Calculations on CsK2Gd3F12 [Cm] with PBE+U yield a unit cell volume of 601.2 Å³ and a number of atoms in the cell of 36.
Calculations on rhombohedral silver aluminum diselenide [R-3m] with HSE06 yield a volume of the conventional unit cell (hexagonal axes) of 279.6 Å³ and a number of formula units Z of 3.
Calculations on trigonal Sr3Ga3Ge2SbO14 [P321] with PBEsol yield a unit cell volume of 310.2 Å³, a number of formula units Z of 1 and a volume per atom of 13.49 Å³.
Calculations on rhombohedral NaPt4S8 [R-3m] with r2SCAN+rVV10 yield a conventional cell volume (hexagonal axes, Z = 3) of 837.7 Å³.
Calculations on Cd3ZnSe4 [R3m] with PBEsol yield a unit cell volume (hexagonal axes, 24 atoms) of 639.3 Å³.
Calculations on MgCd2S2Se [Cm] with HSE06 yield a unit-cell volume of 308.0 Å³, a number of formula units Z of 2 and a volume per atom of 25.67 Å³.
Calculations on tetragonal Co2CuSi2 [P4/mbm] with PBEsol yield a conventional cell volume of 110.0 Å³, a number of atoms in the cell of 10 and a volume per atom of 11.00 Å³.
With r2SCAN, we obtain for cubic Sr2UMgO6 [Fm-3m] a cell volume V of 555.7 Å³ and a number of formula units Z of 4.
Calculations on WGeSi [Cmmm] with PBE yield a cell volume of 174.7 Å³ and a number of formula units Z of 4.
With PBE, we obtain for BaI6 [P4/mcc] a volume of the conventional unit cell of 907.3 Å³, a number of atoms in the cell of 14 and a volume per atom of 64.81 Å³.
With GFN1-xTB (tight binding), we obtain for trigonal GaB5N4As2 [P3m1] a volume of the conventional unit cell of 131.6 Å³ and a number of formula units Z of 1.
With PBEsol, we obtain for 4H-SiC [P63mc] a unit cell volume (8 atoms) of 82.67 Å³.
Calculations on cubic Sc3AlN4 [Pm-3m] with SevenNet-0 (machine-learned potential) yield a unit cell volume of 86.45 Å³ and a number of formula units Z of 1.
With PET-OMat-S (machine-learned potential), we obtain for orthorhombic CaLaGa4 [Imm2] (remark: doubtful: it relaxed to a cell whose proportions differ from the given one's by over 8%) a unit cell volume of 269.5 Å³, a number of formula units Z of 2 and a volume per atom of 22.46 Å³.
Calculations on anatase titania with CHGNet 0.3.0 (machine-learned potential) yield a unit cell volume of 140.6 Å³ and a number of formula units Z of 4.
Calculations on Sc4YN5 [R-3m] with r2SCAN yield a unit cell volume (hexagonal axes, 30 atoms) of 362.8 Å³.
With MS-B86bl, we obtain for tetragonal HfZrMoRh [P4mm] a conventional cell volume of 70.91 Å³ and a number of atoms in the cell of 4.
With GFN1-xTB (tight binding), we obtain for monoclinic Al5NP3As [Cm] a volume of the unit cell (Z = 2) of 388.5 Å³.
Calculations on rhombohedral SnGe3 [R3m] with GFN1-xTB (tight binding) yield a cell volume (hexagonal axes) of 314.3 Å³ and a number of formula units Z of 3.
With PBEsol, we obtain for V4Ga2CN [P-3m1] a unit cell volume (Z = 1) of 91.63 Å³.
With PET-OMAD-S+D3(BJ) (machine-learned potential), we obtain for orthorhombic In2GaN3 [Imm2] a cell volume of 165.3 Å³ and a number of atoms in the cell of 12.
Calculations on Hf5In3 [Cmmm] with PET-OMAD-S (machine-learned potential) yield a unit cell volume of 337.3 Å³, a number of formula units Z of 2 and a volume per atom of 21.08 Å³.
Calculations on monoclinic sodium orthothioborate [C2/c] with PBEsol yield a cell volume of 568.0 Å³ and a number of formula units Z of 4.
With r2SCAN, we obtain for hexagonal YNi3Ga2 [P-62m] a unit-cell volume (Z = 3) of 265.9 Å³.